Simulation summary

Crystal; Space group; Functional; Result
Ge3TeSe2; P-3m1; rev-vdW-DF2; "unit-cell volume (Z = 1) 142.9 Å³; volume per atom 23.81 Å³"
Al₂PdRhFe₂Ti₂; P4̄m2, tetragonal; PET-OMat-S (machine-learned potential); "unit-cell volume 108.0 Å³; number of formula units Z 1"
RbIF₆; R3̄m, rhombohedral; r2SCAN+D3(BJ)-ATM; "unit-cell volume (hexagonal axes, Z = 3) 415.3 Å³; volume per atom 17.31 Å³"
Ga₂Ca; P6₃/mmc, hexagonal; PET-MAD-S 1.6 (machine-learned potential); "unit-cell volume (6 atoms) 127.2 Å³; volume per atom 21.20 Å³"
NbFe7Co24; Pm-3m; DFT (r2SCAN); "unit-cell volume (32 atoms) 359.7 Å³; volume per atom 11.24 Å³"
BiSbSe₃; P2/m, monoclinic; r2SCAN+D3(BJ); "unit-cell volume 281.0 Å³; number of atoms in the cell 10"
PbZn₂Na₂K₂Ge; Pmmn, orthorhombic; r2SCAN+rVV10; unit-cell volume (16 atoms) 460.5 Å³
Sr3Ir; Pnma; DFT (r2SCAN); "unit-cell volume (Z = 4) 569.6 Å³; volume per atom 35.60 Å³"
WTi₂; I4/mmm, tetragonal; r2SCAN+SOC; unit-cell volume (Z = 2) 99.22 Å³
NiCoSi₄; P4/mmm, tetragonal; PET-OMat-S (machine-learned potential); "unit-cell volume 77.65 Å³; number of atoms in the cell 6"
M'-lutetium tantalate; -; LAK; unit-cell volume (Z = 2) 146.8 Å³
tetragonal copper(I) sulfide; -; hybrid DFT (HSE06); unit-cell volume (12 atoms) 181.3 Å³
NbHfSrBaO₆; F4̄3m, cubic; SevenNet-l3i5 (machine-learned potential); "unit-cell volume 570.9 Å³; number of atoms in the cell 40"
ZnZrMg; P4/nmm, tetragonal; DFT (r2SCAN); unit-cell volume (Z = 2) 117.0 Å³
Sc₈C₂N₂Se₃S; C2/m, monoclinic; DFT (r2SCAN); "unit-cell volume 500.7 Å³; number of atoms in the cell 32"
TiV2Si2; P4/mbm; DFT (PBEsol); "unit-cell volume 133.7 Å³; number of atoms in the cell 10"
NaGeO6I; P312; DFT (r2SCAN); unit-cell volume (9 atoms) 112.2 Å³
alpha-silver antimony sulfide; C2/c, monoclinic; DFT (PBEsol); "unit-cell volume 708.9 Å³; number of formula units Z 8"
CoTaGe; P4/nmm, tetragonal; MACE-MPA-0 (machine-learned potential); "unit-cell volume 86.43 Å³; number of formula units Z 2"
Ga₄Pu; Imma, orthorhombic; DFT (r2SCAN); unit-cell volume (20 atoms) 377.2 Å³
Ni₂RuVSi₅; Imm2, orthorhombic; SevenNet-l3i5 (machine-learned potential); "unit-cell volume 253.0 Å³; number of formula units Z 2"
PtPd₉V₂; P4/mmm, tetragonal; DFT (r2SCAN); "unit-cell volume 176.2 Å³; number of atoms in the cell 12"
Na2Li4W3O12; P-1; DFT (r2SCAN); "unit-cell volume 629.5 Å³; number of atoms in the cell 42; volume per atom 14.99 Å³"
Bi₂AlIn; R3m, rhombohedral; DFT (r2SCAN); "unit-cell volume (hexagonal axes) 426.5 Å³; number of formula units Z 3"
TaSc; Pmmn, orthorhombic; DFT (PBE); unit-cell volume (Z = 2) 82.31 Å³
AlIr₃YB; P6₃/mmc, hexagonal; BEEF-vdW; "unit-cell volume 187.4 Å³; number of formula units Z 2"
InCd₂AuS₄; I4̄2m, tetragonal; rev-vdW-DF2; "unit-cell volume 404.2 Å³; number of formula units Z 2; volume per atom 25.26 Å³"
Ga₈AsP₃Sb₄; C2, monoclinic; PET-OMAD-S (machine-learned potential); "unit-cell volume 774.0 Å³; number of formula units Z 2"
Cu₂CaKCl₆; P1̄, triclinic; r2SCAN+rVV10; unit-cell volume (Z = 1) 273.2 Å³
Mo₃W₃B₂P₂; Amm2, orthorhombic; DFT (PBEsol); "unit-cell volume 252.6 Å³; number of atoms in the cell 20"
BiBaNa; P6̄2m, hexagonal; DFT (PBEsol); unit-cell volume (9 atoms) 323.8 Å³
Sc₄N₃; C2/m, monoclinic; DFT (r2SCAN); "unit-cell volume 371.6 Å³; number of atoms in the cell 28"